Simulation summary

crystal  symmetry  functional  remark  a-axis electrical conductivity per relaxation time σ/τ of the undoped material at 600 K [×10¹⁸ per Ω m s]  a-axis electrical conductivity per relaxation time σ/τ of the undoped material at 900 K [×10¹⁸ per Ω m s]  σcc/τ at zero doping and T = 600 K [×10¹⁸ per Ω m s]  σcc/τ at zero doping and T = 900 K [×10¹⁸ per Ω m s]
Ba5Sb3F  I4/mcm  r²SCAN with spin–orbit coupling  The undoped crystal's own electrons and holes change the coefficient by 10 μV/K or more up to 10¹⁸ per cm³ at 900 K, and the second set's often at heavier doping and lower temperature too. Those values hang on the gap, and on giving electrons and holes the same relaxation time. r2SCAN usually makes a gap too narrow. HSE06 gives these bands a gap of 0.95 eV  0.0032  0.069  0.0013  0.033